{"formula": "Ba2CdH6", "sg": "Fm-3m, no. 225", "xc": "r2SCAN+D3(BJ)", "volume of the unit cell [Å³]": 534.5, "number of formula units Z": 4}